Calculations on FeZn4Se5 in R3m, #160 with r²SCAN yield a conventional cell volume (hexagonal axes) of 681.9 Å³ and a number of formula units Z of 3.
With PET-OMAD-S (machine-learned potential), we obtain for BeZnGe2N4 in I-42m a unit-cell volume (16 atoms) of 162.2 Å³.
With GGA-PBEsol, we obtain for elemental manganese in Im-3m, #229 (remark: not the ground state) a unit cell volume of 20.83 Å³, a number of atoms in the cell of 2 and a volume per atom of 10.41 Å³.
Calculations on Zn3Pt3Mg2 in Amm2, #38 with vdW-DF2 (remark: doubtful: this method may have relaxed the cell to another structure than the given one) yield a unit-cell volume (16 atoms) of 277.9 Å³.
Calculations on germanium ditelluride in Fdd2, #43 with r2SCAN+SOC yield a unit cell volume (72 atoms) of 2764 Å³.
Calculations on Ga2Ti2Mg in P4/mbm, #127 with r²SCAN yield a unit cell volume of 168.3 Å³ and a number of atoms in the cell of 10.
With HSEsol, we obtain for Co4ZrHf in F-43m, #216 a unit cell volume (24 atoms) of 306.1 Å³ and a volume per atom of 12.75 Å³.
With GGA-PBEsol, we obtain for Ni2Ta in I4/mmm, #139 a conventional cell volume of 76.60 Å³ and a number of formula units Z of 2.